First-principles data

Compound	Method	Valence band offset Ev(film) − Ev(substrate) [eV]	Conduction band offset Ec(film) − Ec(substrate) [eV]
R-3c Ga2O3 (0001)/F-43m BN (111)B heterostructure	r²SCAN+rVV10 with HSE06 band edges	-4.14	-5.29
Fm-3m NaF (100)/Pnnm RuSb2 (101) heterostructure	r²SCAN+rVV10 with HSE06 band edges	-4.38	3.94